tetragonal Ga2Ir2La in P4/nmm, No. 129
functional: r2SCAN
unit cell volume (Z = 2): 189.3 Å³

tetragonal Cu4IrY5 in P4/mmm, No. 123
functional: r2SCAN
volume of the conventional unit cell (10 atoms): 206.6 Å³

CaCd2Sb2 in P-3m1
functional: r²SCAN+rVV10
cell volume (Z = 1): 142.1 Å³
volume per atom: 28.41 Å³

hexagonal VTa2N3 in P-6, No. 174
functional: r2SCAN
cell volume: 63.99 Å³
number of formula units Z: 1
volume per atom: 10.66 Å³

Lu3Ni2PdPb3 in P-62m
functional: r2SCAN
unit-cell volume (Z = 1): 185.6 Å³

triclinic AlGaHgSeTe3 in P1, No. 1
functional: PET-OMAD-S (machine-learned potential)
cell volume (7 atoms): 210.0 Å³
volume per atom: 30.00 Å³

orthorhombic Ga7Cu5Dy in Imm2, No. 44
functional: r2SCAN
volume of the unit cell (26 atoms): 381.9 Å³

triclinic C5H4N2O3S2 in P-1, No. 2
functional: rVV10
volume of the unit cell: 348.7 Å³
number of atoms in the cell: 32

hexagonal HfVS4 in P-6m2, No. 187
functional: r²SCAN+D3(BJ)
unit cell volume (6 atoms): 119.4 Å³
volume per atom: 19.91 Å³

hexagonal ZrC2 in P6/mmm, No. 191
functional: CHGNet 0.3.0 (machine-learned potential)
cell volume: 29.75 Å³
number of atoms in the cell: 3

orthorhombic AmCuCsS3 in Cmcm, No. 63
functional: r²SCAN+rVV10
cell volume V: 622.3 Å³
number of atoms in the cell: 24
volume per atom: 25.93 Å³

1T-PtS2 in P-3m1
functional: MACE-MPA-0 (a learned potential that was trained on PBE), at its own relaxed structure and not DFT's
conventional cell volume: 62.13 Å³
number of atoms in the cell: 3